- Ga4Al3N7 in R3m, #160: DFT (PBEsol) (remark: without LO-TO splitting) highest zone-center phonon 812 cm⁻¹
- SiC2P4 in Pn-3m: PET-MAD-S 1.6 (machine-learned potential) (remark: without LO-TO splitting) highest zone-center phonon 1329 cm⁻¹
- La5As4Sb in I4/mmm, #139: PET-OMat-S (machine-learned potential) (remark: without LO-TO splitting) highest zone-center phonon 165 cm⁻¹
- TiOs2Sn in Fm-3m, #225: DFT-LDA (remark: without LO-TO splitting) highest zone-center phonon 221 cm⁻¹
- Sr2RhTaO6 in Fm-3m, #225: DFT (r2SCAN) (remark: has imaginary modes; without LO-TO splitting) highest zone-center phonon 874 cm⁻¹
- Pb2Cd2SSe3 in Cm, #8: MACE-MPA-0 (machine-learned potential) (remark: without LO-TO splitting) highest zone-center phonon 180 cm⁻¹
- Pd4Au in Immm, +1% biaxial strain in the (010) plane: EAM (force field) (remark: without LO-TO splitting) highest zone-center phonon 193 cm⁻¹
- Rb2LiIrI6 in P-3m1, #164, external pressure of 4 GPa: DFT (r2SCAN) (remark: without LO-TO splitting) highest zone-center phonon 299 cm⁻¹
- Cu2InAlSeS3 in P1, #1: PET-OMAD-S+D3(BJ) (machine-learned potential) (remark: without LO-TO splitting) highest zone-center phonon 433 cm⁻¹
- Fe2AsTe in P63/mmc, #194: DFT (r2SCAN) (remark: doubtful: it relaxed to a cell whose proportions differ from the given one's by over 8%; without LO-TO splitting) highest zone-center phonon 197 cm⁻¹
- CrB-type YGe: DFT (r2SCAN) (remark: without LO-TO splitting) highest zone-center phonon 207 cm⁻¹
- GeHf5N8 in F-43m, #216: PET-OMAD-S (machine-learned potential) (remark: without LO-TO splitting) highest zone-center phonon 810 cm⁻¹
- Fr2AgGaF6 in Fm-3m, #225, +1.5% biaxial strain parallel to (111), zero out-of-plane strain: DFT (r2SCAN) (remark: without LO-TO splitting) highest zone-center phonon 489 cm⁻¹
- Ti2Rh in I4/mmm, +0.5% biaxial strain in the (100) plane: PET-MAD-S 1.6 (machine-learned potential) (remark: without LO-TO splitting) highest zone-center phonon 329 cm⁻¹
- Sc2ZnO4 in R3m: rigid-ion Morse (force field) (remark: without LO-TO splitting) highest zone-center phonon 882 cm⁻¹
- La2CuGe in Fm-3m, #225: SevenNet-l3i5 (machine-learned potential) (remark: without LO-TO splitting) highest zone-center phonon 125 cm⁻¹
- CaAg4P2 in Cmmm, #65, ε_biax = +0.8% in the (001) plane: DFT (r2SCAN) (remark: without LO-TO splitting) highest zone-center phonon 390 cm⁻¹
- IrPd in P-6m2, #187: PET-OMat-S (machine-learned potential) (remark: without LO-TO splitting) highest zone-center phonon 198 cm⁻¹
- KNaTiF6 in P312, #149, ε_biax = +1% in the (10-10) plane: DFT (PBEsol) (remark: without LO-TO splitting) highest zone-center phonon 581 cm⁻¹
- Fe6TlGe in P4/mmm: DFT (PBEsol) (remark: without LO-TO splitting) highest zone-center phonon 271 cm⁻¹
- ScAl3C3 in P63/mmc, #194: DFT (r2SCAN) (remark: without LO-TO splitting) highest zone-center phonon 830 cm⁻¹
- CdHgSSe in P3m1, #156, ε_biax = -1.6% in the (0001) plane: Stillinger-Weber (force field) (remark: without LO-TO splitting) highest zone-center phonon 363 cm⁻¹
- InGa3P2Sb2 in Pm, #6, -3% uniaxial strain parallel to [100]: DFT (r2SCAN) (remark: without LO-TO splitting) highest zone-center phonon 349 cm⁻¹
- cesium dichloroiodide in R-3m, #166: r2SCAN+rVV10 (remark: without LO-TO splitting) highest zone-center phonon 265 cm⁻¹